Calculated properties

Within r²SCAN+rVV10, CuSbTe (space group Pnma) is found to have an ε2 at 0.5 eV excluding the intraband (Drude) term of 7.4, an ε2 at 0.75 eV excluding the intraband (Drude) term of 14, an ε2 at 1 eV excluding the intraband (Drude) term of 13, an ε2 at 1.25 eV excluding the intraband (Drude) term of 11, an ε2 at 1.5 eV excluding the intraband (Drude) term of 13 and an ε2 at 2 eV excluding the intraband (Drude) term of 14. Within HSE06 + SOC, mobile holes (h⁺) in monoclinic lithium gallium sulfide (Li5GaS4) (space group P21/m) is found to have a (PF/τ)_max (300 K) of 6.1 ×10¹⁰ W/(m K² s), a (PF/τ)_max (600 K) of 15 ×10¹⁰ W/(m K² s) and a (PF/τ)_max (900 K) of 28 ×10¹⁰ W/(m K² s). rhombohedral thallium neodymium selenide (TlNdSe2) (space group R-3m) was studied in r²SCAN+rVV10, where its effective hole mass parallel to the ab plane equals 0.38 m0 and its hole effective mass along the c axis equals 0.19 m0. orthorhombic platinum aluminum oxide (Pt2AlO6) (space group Pnnm) was studied in r2SCAN, where its shear modulus equals 92.6 GPa, its Young modulus equals 238 GPa, its negative ratio of transverse to axial strain equals 0.29, its theoretical density equals 9.11 g cm⁻³, its bulk modulus equals 167 GPa and its universal anisotropy equals 1.1.